Simulation summary

With DFT-r2SCAN, we obtain for VMo2Rh3 [Cmmm] a reflectance (450 nm) of 67 %, a reflectance (550 nm) of 66 %, a reflectance (633 nm) of 68 % and a reflectance (650 nm) of 68 %.
Calculations on the Sr-Ag-Au-Sn compound SrAgAuSn2 [#119] with DFT-r2SCAN yield a reflectance (450 nm) of 53 %, a reflectance (550 nm) of 47 %, a reflectance (633 nm) of 42 % and a reflectance (650 nm) of 42 %.
Calculations on BaMgAg4In2 [R-3m] with DFT-r2SCAN yield a reflectance (450 nm) of 55 %, a reflectance (550 nm) of 53 %, a reflectance (633 nm) of 71 % and a reflectance (650 nm) of 72 %.
With DFT-r2SCAN, we obtain for scandium zirconium arsenide (Sc3ZrAs4) [#65] a reflectance (450 nm) of 42 %, a reflectance (550 nm) of 42 %, a reflectance (633 nm) of 38 % and a reflectance (650 nm) of 38 %.
Calculations on the Y-Pt-Zn-Ga compound YPt2ZnGa2 [#164] with DFT-r2SCAN yield a reflectance (450 nm) of 41 %, a reflectance (550 nm) of 54 %, a reflectance (633 nm) of 67 % and a reflectance (650 nm) of 69 %.
With DFT-r2SCAN, we obtain for the Hf-Ta-Nb compound HfTa4Nb3 [#123] a reflectance (450 nm) of 45 %, a reflectance (550 nm) of 41 %, a reflectance (633 nm) of 58 % and a reflectance (650 nm) of 62 %.
Calculations on the Ca-Pd-Ga compound CaPd3Ga5 [#63] with DFT-r2SCAN yield a reflectance (450 nm) of 52 %, a reflectance (550 nm) of 57 %, a reflectance (633 nm) of 64 % and a reflectance (650 nm) of 65 %.
Calculations on the Hf-Ta-Ru compound Hf3TaRu2 [#123] with DFT-r2SCAN yield a reflectance (450 nm) of 46 %, a reflectance (550 nm) of 54 %, a reflectance (633 nm) of 58 % and a reflectance (650 nm) of 58 %.
With DFT-r2SCAN, we obtain for the La-Zn-In-Ga compound La2Zn3InGa4 [#115] a reflectance (450 nm) of 59 %, a reflectance (550 nm) of 58 %, a reflectance (633 nm) of 58 % and a reflectance (650 nm) of 57 %.
Calculations on the Sc-Pt-Al compound Sc2PtAl3 [#166] with DFT-r2SCAN yield a reflectance (450 nm) of 46 %, a reflectance (550 nm) of 57 %, a reflectance (633 nm) of 60 % and a reflectance (650 nm) of 59 %.
Calculations on La2PdZn3Ge4 [P-4m2] with DFT-r2SCAN yield a reflectance (450 nm) of 57 %, a reflectance (550 nm) of 59 %, a reflectance (633 nm) of 59 % and a reflectance (650 nm) of 60 %.
With DFT-r2SCAN, we obtain for SrPd3Sn2 [P6/mmm] a reflectance (450 nm) of 49 %, a reflectance (550 nm) of 44 %, a reflectance (633 nm) of 55 % and a reflectance (650 nm) of 54 %.
With DFT-r2SCAN, we obtain for the Ba-Cu-Zn compound Ba4Cu3Zn [#25] a reflectance (450 nm) of 45 %, a reflectance (550 nm) of 59 %, a reflectance (633 nm) of 62 % and a reflectance (650 nm) of 62 %.
With DFT-r2SCAN, we obtain for the Ba-Sr-Ga compound BaSr2Ga4 [#71] a reflectance (450 nm) of 42 %, a reflectance (550 nm) of 40 %, a reflectance (633 nm) of 46 % and a reflectance (650 nm) of 46 %.
Calculations on calcium rhodium antimonide (CaRhSb2) [#129] with DFT-r2SCAN yield a reflectance (450 nm) of 45 %, a reflectance (550 nm) of 61 %, a reflectance (633 nm) of 58 % and a reflectance (650 nm) of 58 %.
Calculations on MgRhAgIn [F-43m] with DFT-r2SCAN yield a reflectance (450 nm) of 32 %, a reflectance (550 nm) of 48 %, a reflectance (633 nm) of 57 % and a reflectance (650 nm) of 58 %.